DFT results

We ran r2SCANh on Co2P3O10 in P21/m and found that its unit cell volume (Z = 2) is 337.2 Å³ and its volume per atom is 11.24 Å³.
When InCdIr$_{4}$Sr$_{4}$Si$_{2}$ in I4mm is calculated with DFT-r2SCAN, the unit cell volume (Z = 2) is 586.3 Å³ and the volume per atom is 24.43 Å³.
We ran r2SCAN+rVV10 on RbY2SbSe5 in Pm and found that its unit cell volume (18 atoms) is 546.8 Å³ and its volume per atom is 30.38 Å³.
We ran PET-OMat-S (machine-learned potential) on Al$_{2}$ZnNiCa in I4mm and found that its unit cell volume (10 atoms) is 182.3 Å³.
When ilmenite cadmium metastannate in R$\bar{3}$ is calculated with PET-OMat-S (machine-learned potential), the unit cell volume (hexagonal axes, 30 atoms) is 408.5 Å³.
We ran r2SCAN+rVV10 on AlAgGeTe$_{4}$ in I$\bar{4}$ and found that its unit cell volume is 432.9 Å³, its number of atoms in the cell is 14 and its volume per atom is 30.92 Å³.
When C$_{10}$F$_{8}$ in P2$_{1}$/c is calculated with DFT (LDA), the unit cell volume is 399.6 Å³, the number of atoms in the cell is 36 and the volume per atom is 11.10 Å³.
When YMn3Al3GaO12 in R-3 is calculated with DFT-r2SCAN (remark: not the ground state), the unit cell volume (hexagonal axes) is 563.3 Å³ and the number of formula units Z is 3.
When CeFr$_{2}$Cl$_{6}$ in P$\bar{3}$m1 is calculated with r2SCAN+U, the unit cell volume (9 atoms) is 310.4 Å³.
When MoGeSi in Cmmm is calculated with DFT-r2SCAN, the unit cell volume is 170.4 Å³ and the number of atoms in the cell is 12.
We ran DFT-PBEsol on GaAsS3Se in P1 and found that its unit cell volume is 144.0 Å³ and its number of formula units Z is 1.
We ran DFT-HSE06 on Ga$_{2}$InO$_{3}$N in Ima2 and found that its unit cell volume is 317.8 Å³ and its number of atoms in the cell is 28.
When PtOF$_{2}$ in Pca2$_{1}$ is calculated with r2SCAN+D3(BJ), the unit cell volume (Z = 4) is 182.4 Å³ and the volume per atom is 11.40 Å³.
When Ba2ZnO3 in Immm is calculated with DFT-r2SCAN, the unit cell volume is 211.0 Å³ and the number of formula units Z is 2.
When CuTaLaSi in P4/nmm is calculated with DFT-r2SCAN, the unit cell volume (8 atoms) is 173.2 Å³ and the volume per atom is 21.65 Å³.
When CeTe (cerium monotelluride) in Fm$\bar{3}$m is calculated with SevenNet-0 (machine-learned potential), the unit cell volume (8 atoms) is 259.0 Å³.
We ran DFT-r2SCAN on rocksalt europium monoxide and found that its unit cell volume (Z = 4) is 128.6 Å³.
We ran PET-OMat-S (machine-learned potential) on InCuAuCo in F$\bar{4}$3m and found that its unit cell volume is 243.3 Å³ and its number of formula units Z is 4.
We ran DFT-HSE06 on Sn$_{3}$Zr$_{8}$Ge in I4mm and found that its unit cell volume is 531.0 Å³ and its number of formula units Z is 2.
When Cs$_{2}$AgBiBr$_{6}$ (cesium silver bismuth bromide) in Fm$\bar{3}$m is calculated with optB88-vdW, the unit cell volume is 1484 Å³, the number of atoms in the cell is 40 and the volume per atom is 37.09 Å³.
We ran DFT-HSE06 on SnGa$_{3}$AlSb$_{2}$Te in Cm and found that its unit cell volume (Z = 2) is 473.5 Å³ and its volume per atom is 29.60 Å³.
We ran r2SCAN+U on K$_{2}$Cu$_{3}$Se$_{4}$O$_{12}$ in P$\bar{1}$ and found that its unit cell volume (21 atoms) is 308.5 Å³.
We ran DFT-PBEsol on Cs3H2F in I4/mmm and found that its unit cell volume is 342.6 Å³ and its number of atoms in the cell is 12.
We ran r2SCAN+rVV10 on AuZnCuI$_{4}$ in I$\bar{4}$ and found that its unit cell volume is 448.3 Å³, its number of formula units Z is 2 and its volume per atom is 32.02 Å³.